[r2SCAN+D3(BJ)] Ti2IClBr4 (Pm): atomic volume = 29.2 Å3/atom
[DD-r2SCANH] ordered CdS0.4Se0.6 (Cm), neutral vacancy on the Se sublattice (site 2 of 3), 30-atom cell: calculated width of the largest electronic gap close to E_F = 1.936 eV, calculated energy of the lowest unoccupied state relative to the highest occupied state = 1.936 eV
[DFT (r2SCAN)] Sc3TiPd4 (I4/mmm): magnetization M = 0.08 μ_B/atom
[r2SCAN+rVV10] Y2ZnSe4 spinel, (111) surface, top layer a half-occupied layer of Y, then Zn, from the bulk band edges: E_vac − E_VBM = 4.67 eV